Simulation summary

Task: estimate the DFT-r2SCAN result for hexagonal WO3 (#193).
Answer: incompressibility 144 GPa
Experiment gives WO3 (P21/c) a bulk modulus of 27 GPa.

Task: estimate the DFT-r2SCAN result for Ti6VMn2 (#12).
Answer: Bader volume averaged over Ti sites 14.7 Å3, Bader volume averaged over V sites 15.2 Å3 and Bader volume averaged over Mn sites 19.6 Å3

Task: estimate the DFT-r2SCAN result for ZrPt2Au (I-4m2).
Answer: ε2 at 3 eV excluding the intraband (Drude) term 23 and ε2 at 5 eV excluding the intraband (Drude) term 11

Q: What does DFT-r2SCAN give for Sc5RuAu4 (P4/mmm)?
A: The PDOS(EF) of scandium 3d orbitals per eV per atom of Sc is 0.65, the PDOS(EF) of ruthenium 4d orbitals per eV per atom of Ru is 0.31 and the PDOS(EF) of gold 5d orbitals per eV per atom of Au is 0.098.

Task: estimate the DFT-r2SCAN result for SrTh(CN2)3 (#146).
Answer: principal component of the electric field gradient at the strontium site -0.67 ×10²¹ V/m², EFG asymmetry parameter η at the Sr site 0.00, Sr quadrupolar coupling magnitude 4.91 MHz, maximum strontium nuclear quadrupole resonance (NQR) frequency 0.819 MHz, principal component of the electric field gradient at the thorium site -29.9 ×10²¹ V/m² and EFG asymmetry parameter η at the Th site 0.00

Q: What does r2SCAN+rVV10 give for K3CeBr7 (#8)?
A: The formation energy from the elements is -1.9 eV atom⁻¹.

Task: estimate the DFT-r2SCAN result for ZrTa5Mo6 (#71).
Answer: real permittivity ε′ at 633 nm -2.6 and imaginary part of the dielectric function at 633 nm 15

Q: What does r2SCAN+U give for La4Ni3O8 (I4/mmm)?
A: The formation energy from the elements is -2.7 eV atom⁻¹.

Q: What does DFT-r2SCAN give for ThOsH6 (#166) (+2% (10-10) biaxial strain) (remark: without LO-TO splitting)?
A: The ω_max(Γ) is 2105 cm-1.

Q: What does SG4 give for Mo (#229) (+2.4% strain applied along the [001] axis)?
A: The density of states within about 0.2 eV of the Fermi energy is 0.619 states/eV per atom, the mean carrier speed at the Fermi energy is 7.885 10⁵ m/s and the uniaxial tensile stress (negative in compression) is 9.524 GPa.

Task: estimate the DFT-r2SCAN result for Pd5Pt6Au (#71).
Answer: PDOS(EF) of palladium 4d orbitals per eV per atom of Pd 1.50, PDOS(EF) of platinum 5d orbitals per eV per atom of Pt 1.70 and PDOS(EF) of gold 5d orbitals per eV per atom of Au 0.45

Task: estimate the DFT-r2SCAN result for CdBeSe2 (#33).
Answer: largest component of the Pockels tensor 2.21 pm/V, largest product of the cubed refractive index and the Pockels coefficient 33.9 pm/V and largest electro-optic n³r normalised to the permittivity along the field 3.50 pm/V